First-principles data

formula, space group, system, method, remark, result
ordered Cs₀.₂₅Li₀.₇₅Cl, #63, -, r²SCAN shifted to the HSE06 gap, -, threshold energy for direct absorption of 1 per micrometer 6.92 eV; computed optical absorption onset relative to E_g 0.15 eV; threshold energy for direct absorption of 10 per micrometer 7.49 eV; α_dir(589 nm) 0.00 per μm; ideal PCE at 0.5 μm absorber thickness (direct transitions only) 0.0 %
Hf₂MoO₆, #60, -, hybrid DFT (HSE06), -, computed bandgap energy 1.72 eV
TmCuZnAs2, P3m1, -, DFT (r2SCAN), -, volumetric mass density 7.84 g/cm3; formation energy with respect to competing phases 13 meV atom⁻¹
HgZn2NpO6, P-1, -, r²SCAN shifted to the HSE06 gap, -, refractive index n for 589 nm light polarised almost normal to the a–b plane 1.99; RI at 589 nm (vibration direction 50° from a) 2.10; index of refraction at 33° to the b-axis for a wavelength of 589 nm 2.22
Ca₃MgTe₄, #123, "(110) slab, top layer Ca₃MgTe₄, then Ca₃MgTe₄", r²SCAN+rVV10, -, outward shift δz of outer Ca atoms with respect to mid-slab -0.05 Å; outward shift δz of outer Mg atoms with respect to mid-slab -0.43 Å
Cu₂Zn, #141, -, DFT (r2SCAN), -, zz component of the Zn electric-field-gradient tensor in its principal axis system -0.89 ×10²¹ V/m²; η of the EFG at Zn 0.12; magnitude of C_Q(Zn) 2.62 MHz; highest pure quadrupole resonance frequency of zinc 0.785 MHz
HfAg₄Zn₅, #123, -, DFT (r2SCAN), -, energy width ΔE of the hyperbolic window 0.00 eV; ⟨ε_2^inter⟩ (800–2500 nm) 49
GaPO₂S₂, #5, -, DFT (r2SCAN), has imaginary modes, wavenumber of the most imaginary phonon mode -39 1/cm; ω_max 1093 1/cm; zone-center wavenumber ν_LO of the highest longitudinal mode 1091 1/cm
CsZnI₃, #36, external pressure of 6 GPa, r²SCAN+D3(BJ)-ATM, -, average high-frequency dielectric constant 4.431; directionally averaged long-wavelength refractive index 2.105
calcium trifluoromethanesulfonate, #148, -, r²SCAN+rVV10, -, 15 component of the elastic stiffness tensor in Voigt notation 1.3 GPa
Hf₃S₃Se₂Te, -, isolated sheet, DFT (r2SCAN), -, electron affinity χ 4.83 eV
K2S, Fm-3m, on the r2SCAN+rVV10 structure, G₀W₀@HSE06, -, computed minimum direct band gap 4.81 eV